{"compound": "ordered Sc0.5In0.5N", "space_group": "#129", "method": "SevenNet-0 (machine-learned potential)", "lowest q = 0 optical phonon frequency ν_opt (minus sign if imaginary) [cm⁻¹]": 107.0}
{"compound": "CeCoIn5", "space_group": "#123", "method": "r²SCANh", "ΔH_f [eV per atom]": -0.36}
{"compound": "Ba2MgRh4Sn3", "space_group": "#115", "method": "r²SCAN", "plasma frequency ω_p [eV]": 3.41, "RMS Fermi velocity [×10⁵ m/s]": 4.75, "bulk resistivity × electron mean free path [×10⁻¹⁶ Ω m²]": 20.4, "smallest principal plasma frequency [eV]": 3.08, "largest intraband plasma frequency [eV]": 3.56, "electrical resistivity times electron mean free path (ρ·λ) for transport along the best axis [×10⁻¹⁶ Ω m²]": 18.2}
{"compound": "Y3CoZn2", "space_group": "#123", "method": "HSE06", "B_0 [GPa]": 63}